Computed values

aluminum nitride (AlN), -1.2% axial strain in the [11̄00] direction
functional: PBEsol on HSE06 bands + spin-orbit coupling
spherically averaged electron mobility μn (300 K): 805.1 cm²/Vs
longitudinal electron mobility (parallel to stress, 300 K): 911.8 cm²/Vs
average μe perpendicular to the stress direction at T = 300 K: 751.7 cm²/Vs
isotropically averaged hole mobility (T = 300 K): 61.60 cm²/Vs
300 K mobility of holes in the loading direction: 22.73 cm²/Vs
mean hole mobility transverse to the applied stress at 300 K: 81.04 cm²/Vs
measured: unstrained AlN (P63mc): electron mobility = 426 cm²/(V s); unstrained AlN (wurtzite, P63mc): hole mobility = 14 cm²/(V s) (highest value)

SrAg2As2 (P4/nmm)
functional: PET-OMat-S (machine-learned potential)
cell volume per atom: 22.7 Å3/atom

NiAs-type titanium monotelluride
functional: r²SCAN+rVV10
ΔHf: -0.71 eV per atom

TiMn6Ge6 (P6/mmm)
functional: r²SCAN
crystallographic density Dx: 7.47 g cm⁻³
energy relative to the most stable decomposition products: 31 meV/atom
crystal binding energy relative to isolated atoms: 3.86 eV per atom
density of states at the Fermi level: 0.30 per eV per atom